Simulation summary

tetragonal YRh₂Ge₂ (#139) was studied in PBEsol, quasi-harmonic to first order, at constant pressure, where its C_p at 300 K (PBEsol) equals 120.5 J/(mol K).
tetragonal YB₂C₂ (#127) was studied in PBEsol, quasi-harmonic to first order, at constant pressure, with the electrons' part, if any, where its C_p at 300 K (PBEsol) equals 72.0 J/(mol K).
Sc3SnB (Pm-3m) was studied in PBEsol, quasi-harmonic to first order, at constant pressure, with the electrons' part, if any, where its C_p at 300 K (PBEsol) equals 110.5 J/(mol K).
rock-salt scandium monoantimonide (ScSb) (#225) was studied in PBEsol, quasi-harmonic to first order, at constant pressure, where its C_p at 300 K (PBEsol) equals 48.4 J/(mol K).
Within PBEsol, quasi-harmonic to first order, at constant pressure, with the electrons' part, if any, Zr5NiBi3 (P63/mcm) is found to have a C_p at 300 K (PBEsol) of 225.0 J/(mol K).
cubic NiGa (#198) was studied in PBEsol, quasi-harmonic to first order, at constant pressure, with the electrons' part, if any, where its C_p at 300 K (PBEsol) equals 48.2 J/(mol K).
Th3Si2 (P4/mbm) was studied in PBEsol, quasi-harmonic to first order, at constant pressure, where its C_p at 300 K (PBEsol) equals 121.5 J/(mol K).
Within PBEsol, quasi-harmonic to first order, at constant pressure, monoclinic Cs₂Nb₃Tc₃S₆ (#6) is found to have a C_p at 300 K (PBEsol) of 323 J/(mol K).
Within PBEsol, quasi-harmonic to first order, at constant pressure, cubic TmHg (#221) is found to have a C_p at 300 K (PBEsol) of 51.6 J/(mol K).
orthorhombic Ti₂BN (#63) was studied in PBEsol, quasi-harmonic to first order, at constant pressure, where its C_p at 300 K (PBEsol) equals 71.6 J/(mol K).
Within PBEsol, quasi-harmonic to first order, at constant pressure, with the electrons' part, if any, tetragonal ThOsBN (#129) is found to have a C_p at 300 K (PBEsol) of 82.0 J/(mol K).
tetragonal Sr₂La₂Sb₃ (#82) was studied in PBEsol, quasi-harmonic to first order, at constant pressure, with the electrons' part, if any, where its C_p at 300 K (PBEsol) equals 177.8 J/(mol K).
cubic Re₃As₇ (#229) was studied in PBEsol, quasi-harmonic to first order, at constant pressure, with the electrons' part, if any, where its C_p at 300 K (PBEsol) equals 239 J/(mol K). Measurements on Re3As7 (Im-3m) find a heat capacity of 248.64 J/(mol K) (single crystal, 298.15 K).
Within PBEsol, quasi-harmonic to first order, at constant pressure, orthorhombic BaRh₃O₆ (#63) is found to have a C_p at 300 K (PBEsol) of 196 J/(mol K).
rhombohedral CeCo₆Ni₆B₆ (#166) was studied in PBEsol, quasi-harmonic to first order, at constant pressure, with the electrons' part, if any, where its C_p at 300 K (PBEsol) equals 399 J/(mol K).
Within PBEsol, quasi-harmonic to first order, at constant pressure, tetragonal LaNbO₄ (lanthanum orthoniobate) (#141) is found to have a C_p at 300 K (PBEsol) of 118.8 J/(mol K).